First-principles data

Calculations on CuTe2I (P21/c) with r²SCAN+rVV10 yield a distance to the convex hull of 0.0 meV per atom, a crystal binding energy relative to isolated atoms of 2.79 eV/atom, a theoretical density of 5.90 g/cc and a formation energy per atom including spin-orbit coupling of -0.134 eV/atom.